Calculations on La2AgScSe5 (space group Cmc21) with r²SCAN+rVV10 yield an electron DOS mass mde of 1.1 m₀, a CB effective density of states at 300 K of 2.8e+19 cm⁻³, a ΔE to next CB of 0.38 eV, a hole effective mass mh* of 0.51 m₀, a hole DOS mass mdh of 0.63 m₀ and a hole effective density of states (Nv) at 300 K of 1.3e+19 cm⁻³.

With r2SCAN meta-GGA, we obtain for BaFeAsF (space group P4/nmm) an electron DOS mass mde of 1.1 m₀, a CB effective density of states at 300 K of 3.1e+19 cm⁻³, a splitting between the lowest CB and the next like-spin CB of 0.15 eV, a hole effective mass mh* of 1.1 m₀, a hole DOS mass mdh of 2.3 m₀ and a hole effective density of states (Nv) at 300 K of 8.7e+19 cm⁻³.

With r²SCAN+rVV10, we obtain for K₃Ac₂BiSe₆ (space group C2/m, no. 12) an electron DOS mass mde of 2.8 m₀, a CB effective density of states at 300 K of 1.2e+20 cm⁻³, a ΔE to next CB of 0.02 eV, a hole effective mass mh* of 3.3 m₀, a hole DOS mass mdh of 8.3 m₀ and a hole effective density of states (Nv) at 300 K of 6e+20 cm⁻³.

With r²SCAN+rVV10, we obtain for C₂H₆N₈O₃ (space group P-1, no. 2) an electron DOS mass mde of 6.5 m₀, a CB effective density of states at 300 K of 4.1e+20 cm⁻³, a ΔE to next CB of 0.09 eV, a hole effective mass mh* of 4.9 m₀, a hole DOS mass mdh of 6.5 m₀ and a hole effective density of states (Nv) at 300 K of 4.2e+20 cm⁻³.

With r²SCAN+rVV10, we obtain for Sc₃SeI₄Cl₃ (space group P3m1, no. 156) an electron DOS mass mde of 6.1 m₀, a CB effective density of states at 300 K of 3.8e+20 cm⁻³, a ΔE to next CB of 0.00 eV, a hole effective mass mh* of 1.4 m₀, a hole DOS mass mdh of 2.8 m₀ and a hole effective density of states (Nv) at 300 K of 1.2e+20 cm⁻³.

Calculations on KAgZnSe2 (space group Cmme) with r²SCAN+rVV10 yield an electron DOS mass mde of 0.28 m₀, a CB effective density of states at 300 K of 3.7e+18 cm⁻³, a ΔE to next CB of 0.94 eV, a hole effective mass mh* of 0.58 m₀, a hole DOS mass mdh of 0.71 m₀ and a hole effective density of states (Nv) at 300 K of 1.5e+19 cm⁻³.

Calculations on NaCu₂NbS₄ (space group Ama2, no. 40) with r2SCAN meta-GGA yield an electron DOS mass mde of 3.4 m₀, a CB effective density of states at 300 K of 1.5e+20 cm⁻³, a ΔE to next CB of 0.00 eV, a hole effective mass mh* of 2.0 m₀, a hole DOS mass mdh of 3.4 m₀ and a hole effective density of states (Nv) at 300 K of 1.5e+20 cm⁻³.

Calculations on La₂CdO₄ (space group C2/m, no. 12) with r2SCAN meta-GGA yield an electron DOS mass mde of 0.70 m₀, a CB effective density of states at 300 K of 1.5e+19 cm⁻³, a ΔE to next CB of 1.62 eV, a hole effective mass mh* of 3.5 m₀, a hole DOS mass mdh of 6.6 m₀ and a hole effective density of states (Nv) at 300 K of 4.3e+20 cm⁻³.

With r²SCAN+rVV10, we obtain for C₁₆H₁₀BrF₃N₂O (space group P-1, no. 2) an electron DOS mass mde of 10 m₀, a CB effective density of states at 300 K of 8.4e+20 cm⁻³, a ΔE to next CB of 0.03 eV, a hole effective mass mh* of 22 m₀, a hole DOS mass mdh of 14 m₀ and a hole effective density of states (Nv) at 300 K of 1.3e+21 cm⁻³.

With r²SCAN+rVV10, we obtain for C₁₅H₁₂BrNO (space group P2₁, no. 4) an electron DOS mass mde of 14 m₀, a CB effective density of states at 300 K of 1.3e+21 cm⁻³, a ΔE to next CB of 0.00 eV, a hole effective mass mh* of 3.2 m₀, a hole DOS mass mdh of 4.7 m₀ and a hole effective density of states (Nv) at 300 K of 2.6e+20 cm⁻³.

With r²SCAN+rVV10, we obtain for Rb2GdErS4 (space group P-3m1) an electron DOS mass mde of 1.2 m₀, a CB effective density of states at 300 K of 3.2e+19 cm⁻³, a splitting between the lowest CB and the next like-spin CB of 0.04 eV, a hole effective mass mh* of 1.1 m₀, a hole DOS mass mdh of 3.6 m₀ and a hole effective density of states (Nv) at 300 K of 1.7e+20 cm⁻³.

Calculations on Zn₃Sn₂O₇ (space group Cmc2₁, no. 36) with r2SCAN meta-GGA yield an electron DOS mass mde of 0.21 m₀, a CB effective density of states at 300 K of 2.5e+18 cm⁻³, a ΔE to next CB of 2.73 eV, a hole effective mass mh* of 2.7 m₀, a hole DOS mass mdh of 4.2 m₀ and a hole effective density of states (Nv) at 300 K of 2.2e+20 cm⁻³.

Calculations on Ca4Se3Cl2 (space group C2/m) with r²SCAN+rVV10 yield an electron DOS mass mde of 0.88 m₀, a CB effective density of states at 300 K of 2.1e+19 cm⁻³, a ΔE to next CB of 0.84 eV, a hole effective mass mh* of 1.1 m₀, a hole DOS mass mdh of 1.8 m₀ and a hole effective density of states (Nv) at 300 K of 6.2e+19 cm⁻³.

With r2SCAN meta-GGA, we obtain for CsK₂PuF₆ (space group R3, no. 146) an electron DOS mass mde of 14 m₀, a CB effective density of states at 300 K of 1.3e+21 cm⁻³, a splitting between the lowest CB and the next like-spin CB of 0.02 eV, an energy distance to the bottom of the conduction band of opposite spin of 0.56 eV, a hole DOS mass mdh of 30 m₀ and a hole effective density of states (Nv) at 300 K of 4.2e+21 cm⁻³.

With r2SCAN meta-GGA, we obtain for Ba₅H(BO₃)₃ (space group C222₁, no. 20) an electron DOS mass mde of 3.2 m₀, a CB effective density of states at 300 K of 1.4e+20 cm⁻³, a ΔE to next CB of 0.16 eV, a hole effective mass mh* of 6.1 m₀, a hole DOS mass mdh of 5.5 m₀ and a hole effective density of states (Nv) at 300 K of 3.2e+20 cm⁻³.

With r2SCAN meta-GGA, we obtain for MgZrPt₂Sb₂ (space group I-42d, no. 122) an electron DOS mass mde of 0.15 m₀, a CB effective density of states at 300 K of 1.4e+18 cm⁻³, a ΔE to next CB of 0.40 eV, a hole effective mass mh* of 0.30 m₀, a hole DOS mass mdh of 0.32 m₀ and a hole effective density of states (Nv) at 300 K of 4.6e+18 cm⁻³.

Calculations on ZnFe(CO₃)₂ (space group P-1, no. 2) with r²SCAN+U yield an electron DOS mass mde of 4.8 m₀, a CB effective density of states at 300 K of 2.6e+20 cm⁻³, a splitting between the lowest CB and the next like-spin CB of 0.14 eV, a hole effective mass mh* of 43 m₀, a hole DOS mass mdh of 19 m₀ and a hole effective density of states (Nv) at 300 K of 2.1e+21 cm⁻³.

With r2SCAN meta-GGA, we obtain for K₂La₄Cu₄S₉ (space group C2/m, no. 12) an electron DOS mass mde of 1.4 m₀, a CB effective density of states at 300 K of 3.9e+19 cm⁻³, a ΔE to next CB of 0.54 eV, a hole effective mass mh* of 1.2 m₀, a hole DOS mass mdh of 1.6 m₀ and a hole effective density of states (Nv) at 300 K of 5.1e+19 cm⁻³.

Calculations on BaGeS₃ (space group P2₁/c, no. 14) with r²SCAN+rVV10 yield an electron DOS mass mde of 3.2 m₀, a CB effective density of states at 300 K of 1.4e+20 cm⁻³, a ΔE to next CB of 0.04 eV, a hole effective mass mh* of 1.5 m₀, a hole DOS mass mdh of 3.4 m₀ and a hole effective density of states (Nv) at 300 K of 1.6e+20 cm⁻³.

With r²SCAN+rVV10, we obtain for Cs₃Cu₂Br₅ (space group Pnma, no. 62) an electron DOS mass mde of 0.36 m₀, a CB effective density of states at 300 K of 5.4e+18 cm⁻³, a ΔE to next CB of 0.78 eV, a hole effective mass mh* of 45 m₀, a hole DOS mass mdh of 17 m₀ and a hole effective density of states (Nv) at 300 K of 1.8e+21 cm⁻³.

Calculations on LiCmMo₂O₈ (space group I-4, no. 82) with r2SCAN meta-GGA yield an electron DOS mass mde of 3.0 m₀, a CB effective density of states at 300 K of 1.3e+20 cm⁻³, a splitting between the lowest CB and the next like-spin CB of 0.14 eV, a hole effective mass mh* of 17 m₀, a hole DOS mass mdh of 12 m₀ and a hole effective density of states (Nv) at 300 K of 1.1e+21 cm⁻³.

Calculations on Zn₂PuBr₈ (space group C2/m, no. 12) with r²SCAN+rVV10 yield an electron DOS mass mde of 9.6 m₀, a CB effective density of states at 300 K of 7.5e+20 cm⁻³, a splitting between the lowest CB and the next like-spin CB of 0.27 eV, a hole effective mass mh* of 2.0 m₀, a hole DOS mass mdh of 2.9 m₀ and a hole effective density of states (Nv) at 300 K of 1.2e+20 cm⁻³.

With r²SCAN+rVV10, we obtain for GaSiPS (space group P3m1, no. 156) an electron DOS mass mde of 1.5 m₀, a CB effective density of states at 300 K of 4.6e+19 cm⁻³, a ΔE to next CB of 0.30 eV, a hole effective mass mh* of 0.47 m₀, a hole DOS mass mdh of 1.1 m₀ and a hole effective density of states (Nv) at 300 K of 2.7e+19 cm⁻³.

With r²SCAN+U, we obtain for BaCaFe4O8 (space group P-31m) an electron DOS mass mde of 30 m₀, a CB effective density of states at 300 K of 4e+21 cm⁻³, a splitting between the lowest CB and the next like-spin CB of 0.00 eV, a hole effective mass mh* of 5.8 m₀, a hole DOS mass mdh of 10 m₀ and a hole effective density of states (Nv) at 300 K of 8e+20 cm⁻³.

Calculations on CsErMnCl₆ (space group P312, no. 149) with r²SCAN+U+rVV10 yield an electron DOS mass mde of 8.0 m₀, a CB effective density of states at 300 K of 5.7e+20 cm⁻³, a splitting between the lowest CB and the next like-spin CB of 0.00 eV, an energy distance to the bottom of the conduction band of opposite spin of 0.11 eV, a hole effective mass mh* of 12 m₀ and a hole DOS mass mdh of 9.9 m₀.

With r2SCAN meta-GGA, we obtain for KBa₄Np₃O₁₂ (space group Im-3m, no. 229) an electron DOS mass mde of 14 m₀, a CB effective density of states at 300 K of 1.3e+21 cm⁻³, a splitting between the lowest CB and the next like-spin CB of 0.00 eV, a hole effective mass mh* of 43 m₀, a hole DOS mass mdh of 22 m₀ and a hole effective density of states (Nv) at 300 K of 2.6e+21 cm⁻³.

With r²SCAN+U, we obtain for Fe3Cm(BO3)4 (space group R32) an electron DOS mass mde of 22 m₀, a CB effective density of states at 300 K of 2.6e+21 cm⁻³, a splitting between the lowest CB and the next like-spin CB of 0.00 eV, a hole effective mass mh* of 4.4 m₀, a hole DOS mass mdh of 4.9 m₀ and a hole effective density of states (Nv) at 300 K of 2.7e+20 cm⁻³.

With r²SCAN+rVV10, we obtain for TlPbTmCl₆ (space group P-31c, no. 163) an electron DOS mass mde of 1.4 m₀, a CB effective density of states at 300 K of 4.2e+19 cm⁻³, a ΔE to next CB of 0.00 eV, a hole effective mass mh* of 1.4 m₀, a hole DOS mass mdh of 1.4 m₀ and a hole effective density of states (Nv) at 300 K of 4.3e+19 cm⁻³.

Calculations on GdHBr₂ (space group P6₃/mmc, no. 194) with r²SCAN+rVV10 yield an electron DOS mass mde of 43 m₀, a CB effective density of states at 300 K of 7.2e+21 cm⁻³, a splitting between the lowest CB and the next like-spin CB of 0.00 eV, a hole effective mass mh* of 1.4 m₀, a hole DOS mass mdh of 1.7 m₀ and a hole effective density of states (Nv) at 300 K of 5.8e+19 cm⁻³.

Calculations on (C₄H₆O₆)(C₄H₄N₂) (space group P1, no. 1) with r²SCAN+rVV10 yield an electron DOS mass mde of 6.2 m₀, a CB effective density of states at 300 K of 3.9e+20 cm⁻³, a ΔE to next CB of 1.28 eV, a hole effective mass mh* of 24 m₀, a hole DOS mass mdh of 20 m₀ and a hole effective density of states (Nv) at 300 K of 2.2e+21 cm⁻³.

With r²SCAN+U, we obtain for Zn2Mn3O8 (space group Pmn21) an electron DOS mass mde of 2.9 m₀, a CB effective density of states at 300 K of 1.3e+20 cm⁻³, a splitting between the lowest CB and the next like-spin CB of 0.00 eV, an energy distance to the bottom of the conduction band of opposite spin of 0.59 eV, a hole effective mass mh* of 5.4 m₀ and a hole DOS mass mdh of 4.6 m₀.

Calculations on BaPuCl6 (space group R-3) with r²SCAN+rVV10 yield an electron DOS mass mde of 9.5 m₀, a CB effective density of states at 300 K of 7.4e+20 cm⁻³, a splitting between the lowest CB and the next like-spin CB of 0.32 eV, an energy distance to the bottom of the conduction band of opposite spin of 1.04 eV, a hole effective mass mh* of 10 m₀ and a hole DOS mass mdh of 6.4 m₀.